With r2SCAN meta-GGA, we obtain for Cu$_4$TeSe$_5$ (Pmmn, orthorhombic) a conventional cell volume of 419.2 Å³, a number of formula units Z of 2 and a volume per atom of 20.96 Å³.

With r2SCAN meta-GGA, we obtain for Ru3CeB2 (P6/mmm) a volume of the unit cell (Z = 1) of 78.84 Å³.

Calculations on CsNaS (R$\bar{3}$m, rhombohedral) with r2SCAN meta-GGA yield a unit cell volume (hexagonal axes, Z = 6) of 622.0 Å³.

With r2SCAN+U, we obtain for brannerite-type MnV2O6 (C2/m) a cell volume V (18 atoms) of 203.0 Å³ and a volume per atom of 11.28 Å³.

With r2SCAN meta-GGA, we obtain for Na$_3$CeBiO$_5$ (C2/m, monoclinic) a volume of the conventional unit cell (40 atoms) of 585.2 Å³ and a volume per atom of 14.63 Å³.

Calculations on Ta$_5$WC$_2$N$_4$ (Cm, monoclinic) with GGA-PBE yield a volume of the unit cell of 279.6 Å³ and a number of formula units Z of 2.

Calculations on AgZnSn (F$\bar{4}$3m, cubic) with PET-OMAD-S (machine-learned potential) yield a cell volume of 249.0 Å³, a number of formula units Z of 4 and a volume per atom of 20.75 Å³.

With GGA-PBE, we obtain for AlB2-type hafnium diboride a unit cell volume (Z = 1) of 29.97 Å³ and a volume per atom of 9.990 Å³.

Calculations on Zr$_2$AuGe$_2$ (P4/mbm, tetragonal) with DFT-LDA yield a volume of the unit cell of 175.3 Å³, a number of formula units Z of 2 and a volume per atom of 17.53 Å³.

Calculations on Y$_3$CoNi$_2$ (P4/mmm, tetragonal) with r2SCAN meta-GGA yield a volume of the unit cell of 115.9 Å³ and a number of atoms in the cell of 6.

Calculations on zinc dichloride (R$\bar{3}$m, rhombohedral) with PBE+D3(BJ) yield a cell volume V (hexagonal axes, 9 atoms) of 192.4 Å³ and a volume per atom of 21.38 Å³.

Calculations on RaMn(CO3)F2 (P63/m) with r2SCAN+U yield a cell volume of 217.3 Å³ and a number of atoms in the cell of 16.

Calculations on TaNi (P4/nmm, tetragonal) with HSE12s yield a cell volume V (Z = 2) of 56.60 Å³.

With PET-OMat-S (machine-learned potential), we obtain for Ru$_3$Nb$_2$N$_5$ (R$\bar{3}$m, rhombohedral) a unit cell volume (hexagonal axes, 30 atoms) of 306.5 Å³.

Calculations on La$_2$GaO$_2$ (I4/mmm, tetragonal) with HSE06 hybrid DFT yield a cell volume of 233.4 Å³ and a number of atoms in the cell of 10.

With PET-OMat-S (machine-learned potential), we obtain for Rb$_2$LiMnH$_6$ (P$\bar{3}$m1, trigonal) a cell volume of 151.3 Å³, a number of formula units Z of 1 and a volume per atom of 15.13 Å³.

With r2SCAN+D3(BJ), we obtain for C$_{30}$H$_{20}$ (P$\bar{1}$, triclinic) (remark: doubtful: the cell isn't fully relaxed) a cell volume V of 962.0 Å³ and a number of atoms in the cell of 100.

Calculations on Ga$_7$P$_3$As$_3$Sb (R3m, rhombohedral) with GFN1-xTB (tight binding) yield a unit cell volume (hexagonal axes, 42 atoms) of 1008 Å³ and a volume per atom of 24.00 Å³.

With TM, we obtain for Nb5Mn (Cmmm) a conventional cell volume of 199.0 Å³, a number of formula units Z of 2 and a volume per atom of 16.58 Å³.

With r2SCAN+U, we obtain for Ba$_2$Cu$_2$NiF$_{12}$ (P$\bar{1}$, triclinic) a conventional cell volume of 223.7 Å³ and a number of atoms in the cell of 17.

Calculations on Mg$_2$Pb$_4$Se$_5$Te (P3m1, trigonal) with r2SCAN meta-GGA yield a cell volume of 421.1 Å³ and a number of formula units Z of 1.

Calculations on alpha-GaAgO2 (R-3m) with DFT-LDA yield a unit cell volume (hexagonal axes) of 139.9 Å³, a number of atoms in the cell of 12 and a volume per atom of 11.66 Å³.

With r2SCAN+rVV10, we obtain for Rb4KAgTe2H2 (I4/mmm) a cell volume V (Z = 2) of 615.8 Å³ and a volume per atom of 30.79 Å³.

With GFN1-xTB (tight binding), we obtain for AlB3N4 (P-43m) a unit cell volume (Z = 1) of 57.88 Å³ and a volume per atom of 7.235 Å³.